DFT results

NiPdGe2 [P21/m]
functional: hybrid DFT (HSE06)
conventional cell volume: 114.0 Å³
number of formula units Z: 2

CuHg3Cd8Te12 [P1]
functional: r2SCAN+rVV10
unit-cell volume: 806.4 Å³
number of formula units Z: 1

orthorhombic CuPtRhTi [Pmmm]
functional: HISS
unit cell volume: 54.48 Å³
number of formula units Z: 1

monoclinic AuSbO2 [P2_1/m]
functional: DFT (LDA)
unit cell volume (Z = 2): 122.8 Å³

monoclinic ZrCu2Se2S [C2/m]
functional: DFT (r2SCAN)
unit cell volume: 499.7 Å³
number of formula units Z: 4
volume per atom: 20.82 Å³

monoclinic C14H10CdO6 [P2/c]
functional: r2SCAN+rVV10
unit cell volume: 616.3 Å³
number of formula units Z: 2

hexagonal AlHf [P-6m2]
functional: DFT (PBEsol)
volume of the conventional unit cell (Z = 1): 38.03 Å³

Y4AsN3 [Pm-3m]
functional: DFT (r2SCAN)
unit cell volume (Z = 1): 139.3 Å³
volume per atom: 17.41 Å³

LaScNb2Si2 [Ima2]
functional: hybrid DFT (HSE06)
cell volume (Z = 8): 1007 Å³

TaCoGe2 [P4/nmm]
functional: SevenNet-0 (machine-learned potential)
volume of the conventional unit cell (Z = 2): 118.9 Å³
volume per atom: 14.87 Å³

TlPrF4 [Pnma]
functional: DFT (r2SCAN)
unit cell volume (Z = 4): 395.5 Å³
volume per atom: 16.48 Å³

trigonal Ga2Mg2Te2Se3 [P-3m1]
functional: PBEsol+D3(BJ)
cell volume (Z = 1): 218.1 Å³
volume per atom: 24.23 Å³

chalcopyrite CdGeAs2 [I-42d]
functional: hybrid DFT (HSE06)
volume of the unit cell (16 atoms): 405.1 Å³

orthorhombic SnCl3Br [Pmn2_1]
functional: HSE06+D3
unit cell volume: 368.3 Å³
number of atoms in the cell: 10
volume per atom: 36.83 Å³

monoclinic GaAlIn2Se2Te2 [Pm]
functional: PET-OMat-S+D3(BJ) (machine-learned potential)
volume of the unit cell: 236.9 Å³
number of formula units Z: 1

tetragonal HgAg2GeSe4 [I-42m]
functional: PET-OMAD-S (machine-learned potential)
unit cell volume: 413.5 Å³
number of formula units Z: 2